| Compound | Space group | System | Theory | Result |
|---|---|---|---|---|
| monoclinic Ba2Rh2Zn3 | #12 | - | r²SCAN | ρλ along the worst axis 31.8 ×10⁻¹⁶ Ω m² |
| orthorhombic CaLaAgS3 | #63 | - | r²SCAN | electron DOS effective mass 1.5 m_e; conduction band effective density of states Nc at 300 K 4.8e+19 cm^-3; ΔE to next CB 0.07 eV; effective mass (holes) 1.6 m_e; DOS effective mass m*_DOS (holes) 1.7 m_e; effective density of states in the valence band at 300 K 5.6e+19 cm^-3 |
| monoclinic C14H10Cl2Fe2O4Si | #15 | - | r2SCAN+rVV10 shifted to the HSE06 gap | refractive index at 589 nm for light polarized at 45° to a 1.83; refractive index nb at 589 nm 1.92; refractive index at 589 nm at 14° to the c axis 1.97 |
| monoclinic CaC2N2Se2 | #15 | - | HSE06 | heat of formation -0.3 eV/atom |
| tetragonal ScPb2TaO6 | #87 | external pressure of 6 GPa | PET-OMAD-S (machine-learned potential) | cell volume per atom 13 A^3/atom |
| trigonal Y3SBr7 | #156 | - | r2SCAN+rVV10 | energy above the convex hull 28 meV per atom; E_coh 4.56 eV/atom; mass per unit volume 4.00 g/cm³ |
| chalcopyrite BeSiAs2 | I-42d | interstitial Si | r2SCAN with HSE06 band edges | E_ZPL (electron capture, initial charge +1) 0.93 eV; relaxation energy for electron capture in charge state +1 0.72 eV |
| monoclinic CuAsSe2 | #8 | - | r2SCAN+rVV10 | 3d-projected local density of states at the Fermi level per eV per copper atom 0.083; 4s-projected local density of states at the Fermi level per eV per arsenic atom 0.003; 4p-projected local density of states at the Fermi level per eV per arsenic atom 0.090; 4p-projected local density of states at the Fermi level per eV per selenium atom 0.082 |
| orthorhombic YF3(101)/monoclinic La2SiO5(100) | - | - | r2SCAN+rVV10 | work of separation 1.14 J m-2; shortest nearest-neighbor distance across the interface 2.23 Å; interface dipole 1.65 eV |
| orthorhombic TaMoO4 | #60 | - | HSE06 | heat of formation -2.4 eV/atom |
| Cu3GaAl2Se6 | C2 | Mg on Cu's site, site 4c at 0.17 0.75 0.83, in the growth that favours it most | r2SCAN with HSE06 band edges | defect formation energy at the valence band maximum (q = +1) -0.32 eV; defect formation energy at the valence band maximum (q = 0) 1.58 eV; defect formation energy at the valence band maximum (q = -1) 3.67 eV |
| Na1.5Li1.5FeF6 fluoride garnet | - | - | r2SCAN+U | bulk elastic modulus 48 GPa |
| monoclinic ZrPt2S6 | #12 | - | GLLB-SC | calculated direct band gap 2.026 eV |
| tetragonal CuInSn | #131 | - | PBEsol | cell volume per atom 21 A^3/atom |
| orthorhombic Sc3MnC4 | #71 | - | r²SCAN | EFG tensor eigenvalue Vzz for Mn -1.70 ×10²¹ V/m²; quadrupole asymmetry parameter for manganese 0.17; magnitude of the Mn quadrupole coupling constant 13.6 MHz; highest ν_NQR(Mn) 4.05 MHz; EFG tensor eigenvalue Vzz for C 1.37 ×10²¹ V/m²; quadrupole asymmetry parameter for carbon 0.45 |
| cubic Mn2CrGe | #216 | - | r²SCAN | calculated band-gap energy 0.0 eV |
| trigonal ordered Hf1.5Ti0.5InC | #156 | - | PBEsol | ρph(300 K) along the highest-conductivity axis, with SOC 9.09 μΩ cm; maximum-to-minimum directional resistivity ratio including the spin-orbit interaction 5.91; phonon-limited resistivity at 77 K from the Ziman formula, including spin-orbit coupling 1.76 μΩ cm; phonon-limited (1/ρ)(dρ/dT) at T = 300 K (with SOC) 0.393 % per K; electron transport lifetime τtr at 300 K (Drude model, SOC included) 26.8 fs; ħω_p (PBEsol+SOC) 3.81 eV |
| tetragonal CaMg6ZnO8 | #123 | - | r²SCAN | rms displacement of O along c at 298 K 0.069 Å; rms displacement of O perpendicular to c at 298 K 0.071 Å |
| Cd4Te3Se | P-43m | +1.6% biaxial strain in the (001) plane | r²SCAN | mh* (harmonic average over directions) 0.205 m_e; E_strained − E_unstrained 1.873 meV per atom; half-trace of the in-plane stress tensor (compression negative) 0.615 GPa |
| monoclinic NH4NaPO3F·H2O | #7 | - | r2SCAN+rVV10 and r2SCAN | electron polaron coupling constant α 3.23; electron-polaron binding energy Eb 192 meV; electron polaron mass 1.0 m_e; mean longitudinal optical phonon energy 57 meV |
| Sc4Cu3 | R-3m | - | r²SCAN | basal-plane ρe-ph at 300 K 53.14 μΩ cm; e-ph resistivity at 300 K (I ∥ c) 59.38 μΩ cm; total EPC strength λ 0.563; conduction-electron mean free path at 300 K 2.773 nm |
| monoclinic Pt6Cu5In | #12 | - | r²SCAN | mass per unit volume 15.58 g/cm³; energy relative to the most stable decomposition products 45 meV per atom; E_coh 4.89 eV/atom; N(EF) 0.48 per eV per atom |
| tetragonal CsNa2VSe4 | #121 | - | r2SCAN+rVV10 | energy above the convex hull 40 meV per atom; E_coh 3.47 eV/atom; mass per unit volume 3.65 g/cm³ |
| triclinic BiZn2VO6 | #2 | - | r²SCAN | energy above the convex hull 3 meV per atom; E_coh 4.62 eV/atom; mass per unit volume 6.22 g/cm³; DFT+SOC formation energy -1.876 eV/atom |